Simulation summary

r2SCAN run on rhombohedral CaLa₂Al₉ (space group R3̄m, no. 166) finished: mean Bader charge on calcium atoms = 1.34 e, mean Bader charge on lanthanum atoms = 1.08 e, mean Bader charge on aluminum atoms = -0.39 e
HSE06 run on orthorhombic CaSc₂O₄ (calcium scandium oxide) (space group Cmcm, no. 63), V_Sc finished: (2-/1+) thermodynamic transition level above the valence band edge = 1.27 eV, (2-/1+) thermodynamic transition level below the conduction band edge = 3.21 eV, (3-/2-) thermodynamic transition level above the valence band edge = 1.57 eV, (3-/2-) thermodynamic transition level below the conduction band edge = 2.91 eV
r2SCAN run on orthorhombic Sr₂YCu₂AlO₇ (space group Ima2, no. 46), at T = 600 K finished: heat-carrier mean free path (median) = 2.5 nm, median group velocity of heat-carrying phonons = 2.8 km/s, thermal-conductivity-weighted median phonon lifetime = 1.2 ps
r2SCAN+rVV10 run on Ta2Se (space group P4/nmm) finished: DOS(EF) (with SOC) = 0.61 per eV per atom
r2SCAN run on tetragonal Ca₂Pt₄GaSi₃ (space group P4̄m2, no. 115) finished: atomic volume = 17.7 Å³/atom
r2SCAN run on Heusler Pd₂ZrAl (111) surface (space group Fm3̄m, no. 225), top layer Zr, then Pd finished: E_vac − EF = 2.74 eV
r2SCAN+rVV10 run on rhombohedral K₄NpPu₃S₈ (space group R3̄m, no. 166) finished: site-projected magnetic moment of Np = 3.64 μB, site-projected magnetic moment of Pu = 4.77 μB
r2SCAN run on L12 Ni₃Sn, vanadium incorporated on the Ni sublattice, 1/24 substitution finished: density of states within about 0.4 eV of the Fermi energy = 0.658 states/eV per atom, spin polarization ratio near the Fermi energy = -2.15 %, M_tot per cell = 3.458 μB, largest on-site spin moment = 1.598 μB
the study of adsorption in BEEF-vdW (on RPBE's structures) run on orthorhombic Sc₅Sb₂Te₂ (100) surface (space group Cmce, no. 64) finished: σ_BEEF-vdW(ΔE_ads(O)) = 0.56 eV
PET-MAD-S 1.6 (machine-learned potential) run on Ta2MoAsP2 (space group Amm2) finished: wavenumber of the lowest-lying optical phonon at the Brillouin zone centre (negative if imaginary) = 134.6 1/cm
HSE06 run on alpha-aluminium oxide, Ge_Al–F_O finished: binding energy of the complex (positive if bound) for F_O¹⁺ + Ge_Al¹⁺ ⇌ (F_O-Ge_Al)²⁺ = -0.63 eV, binding energy of the complex (positive if bound) for F_O¹⁺ + Ge_Al¹⁻ ⇌ (F_O-Ge_Al)⁰ = 1.37 eV
r2SCAN run on hexagonal GdAl₃C₃ (space group P6₃/mmc, no. 194) finished: ε″ (interband, 3 eV) = 5.7, ε″ (interband, 5 eV) = 6.9